Simulation summary

Crystal	Space group	Case	Method	Remark	Result
monoclinic Ag2GeHgS3Se	#8	hole-type charge carriers	HSE06 with spin–orbit coupling	-	thermopower at 300 K for a doping level of 1e+18 cm⁻³ 574 μV K⁻¹; thermopower at 300 K for a doping level of 1e+19 cm⁻³ 380 μV K⁻¹; thermopower at 300 K for a doping level of 1e+20 cm⁻³ 212 μV K⁻¹; thermopower at 300 K for a doping level of 1e+21 cm⁻³ 78 μV K⁻¹
monoclinic As2Mg3O8	#14	n-type carriers	r2SCAN with spin–orbit coupling	-	thermopower at 300 K for a doping level of 1e+18 cm⁻³ -394 μV K⁻¹; thermopower at 300 K for a doping level of 1e+19 cm⁻³ -204 μV K⁻¹; thermopower at 300 K for a doping level of 1e+20 cm⁻³ -64 μV K⁻¹
elpasolite F6NaRb2Y	-	n-type carriers	HSE06 with spin–orbit coupling	-	thermopower at 300 K for a doping level of 1e+18 cm⁻³ -406 μV K⁻¹; thermopower at 300 K for a doping level of 1e+19 cm⁻³ -215 μV K⁻¹; thermopower at 300 K for a doping level of 1e+20 cm⁻³ -69 μV K⁻¹
cubic IrPTe	#198	n-type carriers	r2SCAN with spin–orbit coupling	The undoped crystal's own electrons and holes change the coefficient by 10 μV/K or more up to 10¹⁸ per cm³ at 900 K, and the second set's often at heavier doping and lower temperature too. Those values hang on the gap, and on giving electrons and holes the same relaxation time. r2SCAN usually makes a gap too narrow. HSE06 gives these bands a gap of 1.45 eV	thermopower at 300 K for a doping level of 1e+18 cm⁻³ -442 μV K⁻¹; thermopower at 300 K for a doping level of 1e+19 cm⁻³ -249 μV K⁻¹; thermopower at 300 K for a doping level of 1e+20 cm⁻³ -91 μV K⁻¹; thermopower at 300 K for a doping level of 1e+21 cm⁻³ -30 μV K⁻¹
rhombohedral O12SeY6	#148	n-type carriers	r2SCAN with spin–orbit coupling	-	thermopower at 300 K for a doping level of 1e+18 cm⁻³ -501 μV K⁻¹; thermopower at 300 K for a doping level of 1e+19 cm⁻³ -305 μV K⁻¹; thermopower at 300 K for a doping level of 1e+20 cm⁻³ -132 μV K⁻¹; thermopower at 300 K for a doping level of 1e+21 cm⁻³ -39 μV K⁻¹
monoclinic Cu2GeHgS2Se2	#5	hole-type charge carriers	r2SCAN with spin–orbit coupling	The undoped crystal's own electrons and holes change the coefficient by 10 μV/K or more up to 10¹⁹ per cm³ at 300 K, up to 10²⁰ at 600 K and up to 10²⁰ at 900 K, and the second set's often at heavier doping and lower temperature too. Those values, of which some even have their sign reversed, hang on the gap, and on giving electrons and holes the same relaxation time. r2SCAN usually makes a gap too narrow. HSE06 gives these bands a gap of 0.74 eV	thermopower at 300 K for a doping level of 1e+18 cm⁻³ 1 μV K⁻¹; thermopower at 300 K for a doping level of 1e+19 cm⁻³ 281 μV K⁻¹; thermopower at 300 K for a doping level of 1e+20 cm⁻³ 169 μV K⁻¹; thermopower at 300 K for a doping level of 1e+21 cm⁻³ 66 μV K⁻¹
monoclinic CsO8P2Ta	#12	hole-type charge carriers	r2SCAN with spin–orbit coupling	The holes are so heavy that they may hop rather than move in bands, which the calculation assumes	thermopower at 300 K for a doping level of 1e+18 cm⁻³ 717 μV K⁻¹; thermopower at 300 K for a doping level of 1e+19 cm⁻³ 519 μV K⁻¹; thermopower at 300 K for a doping level of 1e+20 cm⁻³ 321 μV K⁻¹; thermopower at 300 K for a doping level of 1e+21 cm⁻³ 124 μV K⁻¹
monoclinic Cu2SSiTe3Zn	#8	n-type carriers	r2SCAN with spin–orbit coupling	The undoped crystal's own electrons and holes change the coefficient by 10 μV/K or more up to 10¹⁸ per cm³ at 600 K and up to 10¹⁹ at 900 K, and the second set's often at heavier doping and lower temperature too. Those values hang on the gap, and on giving electrons and holes the same relaxation time. r2SCAN usually makes a gap too narrow. HSE06 gives these bands a gap of 1.02 eV	thermopower at 300 K for a doping level of 1e+18 cm⁻³ -327 μV K⁻¹; thermopower at 300 K for a doping level of 1e+19 cm⁻³ -150 μV K⁻¹; thermopower at 300 K for a doping level of 1e+20 cm⁻³ -56 μV K⁻¹
Sr2ZnMoO6	I4/m	electrons	HSE06 with spin–orbit coupling	-	thermopower at 300 K for a doping level of 1e+18 cm⁻³ -653 μV K⁻¹; thermopower at 300 K for a doping level of 1e+19 cm⁻³ -455 μV K⁻¹; thermopower at 300 K for a doping level of 1e+20 cm⁻³ -263 μV K⁻¹; thermopower at 300 K for a doping level of 1e+21 cm⁻³ -108 μV K⁻¹
monoclinic Ca4Nb2O9	#14	n-type carriers	HSE06 with spin–orbit coupling	-	thermopower at 300 K for a doping level of 1e+18 cm⁻³ -549 μV K⁻¹; thermopower at 300 K for a doping level of 1e+19 cm⁻³ -355 μV K⁻¹; thermopower at 300 K for a doping level of 1e+20 cm⁻³ -190 μV K⁻¹; thermopower at 300 K for a doping level of 1e+21 cm⁻³ -84 μV K⁻¹
tetragonal GeMg2P4Sn	#82	hole-type charge carriers	r2SCAN with spin–orbit coupling	-	thermopower at 300 K for a doping level of 1e+18 cm⁻³ 506 μV K⁻¹; thermopower at 300 K for a doping level of 1e+19 cm⁻³ 319 μV K⁻¹; thermopower at 300 K for a doping level of 1e+20 cm⁻³ 171 μV K⁻¹; thermopower at 300 K for a doping level of 1e+21 cm⁻³ 68 μV K⁻¹
CsCl-type LiAg	Pm-3m	electrons	r2SCAN with spin–orbit coupling	The undoped crystal's own electrons and holes change the coefficient by 10 μV/K or more up to 10²¹ per cm³ at 300 K, up to 10²¹ at 600 K and up to 10²¹ at 900 K, and the second set's often at heavier doping and lower temperature too. Those values hang on the overlap, and on giving electrons and holes the same relaxation time. r2SCAN can close a real gap. HSE06 gives these bands no gap	thermopower at 300 K for a doping level of 1e+18 cm⁻³ -3 μV K⁻¹; thermopower at 300 K for a doping level of 1e+19 cm⁻³ -3 μV K⁻¹; thermopower at 300 K for a doping level of 1e+20 cm⁻³ -3 μV K⁻¹; thermopower at 300 K for a doping level of 1e+21 cm⁻³ -3 μV K⁻¹
melilite-type Ge2O7Sr2Zn	-	n-type carriers	HSE06 with spin–orbit coupling	-	thermopower at 300 K for a doping level of 1e+18 cm⁻³ -376 μV K⁻¹; thermopower at 300 K for a doping level of 1e+19 cm⁻³ -188 μV K⁻¹; thermopower at 300 K for a doping level of 1e+20 cm⁻³ -56 μV K⁻¹
orthorhombic BrClPb	#62	hole-type charge carriers	r2SCAN with spin–orbit coupling	-	thermopower at 300 K for a doping level of 1e+18 cm⁻³ 659 μV K⁻¹; thermopower at 300 K for a doping level of 1e+19 cm⁻³ 461 μV K⁻¹; thermopower at 300 K for a doping level of 1e+20 cm⁻³ 269 μV K⁻¹; thermopower at 300 K for a doping level of 1e+21 cm⁻³ 113 μV K⁻¹
brookite O2Ti	#61	hole-type charge carriers	HSE06 with spin–orbit coupling	-	thermopower at 300 K for a doping level of 1e+18 cm⁻³ 561 μV K⁻¹; thermopower at 300 K for a doping level of 1e+19 cm⁻³ 365 μV K⁻¹; thermopower at 300 K for a doping level of 1e+20 cm⁻³ 189 μV K⁻¹; thermopower at 300 K for a doping level of 1e+21 cm⁻³ 118 μV K⁻¹
monoclinic O9Se3Te	#9	hole-type charge carriers	HSE06 with spin–orbit coupling	The holes are so heavy that they may hop rather than move in bands, which the calculation assumes	thermopower at 300 K for a doping level of 1e+18 cm⁻³ 759 μV K⁻¹; thermopower at 300 K for a doping level of 1e+19 cm⁻³ 561 μV K⁻¹; thermopower at 300 K for a doping level of 1e+20 cm⁻³ 362 μV K⁻¹; thermopower at 300 K for a doping level of 1e+21 cm⁻³ 159 μV K⁻¹